* TaRuPtCu [F-43m]: DFT (r2SCAN) Re εr at 633 nm wavelength 6.7, imaginary part of the dielectric function at 633 nm 21
* La3Se4 [I-43d]: r²SCAN+rVV10 Re εr at 633 nm wavelength 6.1, imaginary part of the dielectric function at 633 nm 1.7
* MoAlGe [#153]: DFT (r2SCAN) Re εr at 633 nm wavelength 14, imaginary part of the dielectric function at 633 nm 16
* Ta4Co3 [#191]: DFT (r2SCAN) Re εr at 633 nm wavelength -0.68, imaginary part of the dielectric function at 633 nm 29
* CaPd2Si3 [C2/m]: DFT (r2SCAN) Re εr at 633 nm wavelength -4.0, imaginary part of the dielectric function at 633 nm 18
* Zr3RuN [#63]: DFT (r2SCAN) Re εr at 633 nm wavelength 0.40, imaginary part of the dielectric function at 633 nm 21
* Nb2Cu3Zn [#194]: DFT (r2SCAN) Re εr at 633 nm wavelength -4.6, imaginary part of the dielectric function at 633 nm 30
* TiNb6V [#65]: DFT (r2SCAN) Re εr at 633 nm wavelength -4.6, imaginary part of the dielectric function at 633 nm 19
* MgRh2Ir [#44]: DFT (r2SCAN) Re εr at 633 nm wavelength -9.7, imaginary part of the dielectric function at 633 nm 33
* YHfPt2 [#11]: DFT (r2SCAN) Re εr at 633 nm wavelength -2.9, imaginary part of the dielectric function at 633 nm 22
* Co3Si [#59]: DFT (r2SCAN) Re εr at 633 nm wavelength -8.5, imaginary part of the dielectric function at 633 nm 24
* Ca8PdIn2 [C2/m]: DFT (r2SCAN) Re εr at 633 nm wavelength -6.5, imaginary part of the dielectric function at 633 nm 11
* RuPdAs [#216]: DFT (r2SCAN) Re εr at 633 nm wavelength -3.9, imaginary part of the dielectric function at 633 nm 15
* Sc2MnAlC [P4/mmm]: DFT (r2SCAN) Re εr at 633 nm wavelength 4.5, imaginary part of the dielectric function at 633 nm 19
* RuIrGaAl [F-43m]: DFT (r2SCAN) Re εr at 633 nm wavelength 4.8, imaginary part of the dielectric function at 633 nm 6.8
* Sc3IrO [#221]: DFT (r2SCAN) Re εr at 633 nm wavelength 0.47, imaginary part of the dielectric function at 633 nm 13
* Hf3NiRu2GaAl2 [#38]: DFT (r2SCAN) Re εr at 633 nm wavelength 2.0, imaginary part of the dielectric function at 633 nm 23
* Ca2NiIr3 [R-3m]: DFT (r2SCAN) Re εr at 633 nm wavelength -16, imaginary part of the dielectric function at 633 nm 28
* Mg3TiPt4 [#51]: DFT (r2SCAN) Re εr at 633 nm wavelength -0.69, imaginary part of the dielectric function at 633 nm 25
* Cu9Au2Ge [#123]: DFT (r2SCAN) Re εr at 633 nm wavelength -11, imaginary part of the dielectric function at 633 nm 11
* Yb [Im-3m]: DFT (r2SCAN) Re εr at 633 nm wavelength -6.2, imaginary part of the dielectric function at 633 nm 18
* SrY4In5 [#123]: DFT (r2SCAN) Re εr at 633 nm wavelength -4.8, imaginary part of the dielectric function at 633 nm 24
* TaPtSi [#62]: DFT (r2SCAN) Re εr at 633 nm wavelength 5.9, imaginary part of the dielectric function at 633 nm 20
* Y6SnGe2S3 [C2/m]: DFT (r2SCAN) Re εr at 633 nm wavelength 5.1, imaginary part of the dielectric function at 633 nm 9.7
* ZrPt2In7 [#139]: DFT (r2SCAN) Re εr at 633 nm wavelength 3.5, imaginary part of the dielectric function at 633 nm 26
* Mg4Au3 [R-3m]: DFT (r2SCAN) Re εr at 633 nm wavelength -17, imaginary part of the dielectric function at 633 nm 20
* Ag6InGa [#148]: DFT (r2SCAN) Re εr at 633 nm wavelength -19, imaginary part of the dielectric function at 633 nm 14
* TiTa5C3 [#12]: DFT (r2SCAN) Re εr at 633 nm wavelength 5.6, imaginary part of the dielectric function at 633 nm 19
* SrRhCuZn [#160]: DFT (r2SCAN) Re εr at 633 nm wavelength -3.0, imaginary part of the dielectric function at 633 nm 14
* Ti8Al2C3N3 [#164]: DFT (r2SCAN) Re εr at 633 nm wavelength -2.7, imaginary part of the dielectric function at 633 nm 27
* EuYb2SbBr3 [#123]: r²SCAN+rVV10 Re εr at 633 nm wavelength 5.9, imaginary part of the dielectric function at 633 nm 2.3
* LaIr [#63]: DFT (r2SCAN) Re εr at 633 nm wavelength 3.8, imaginary part of the dielectric function at 633 nm 34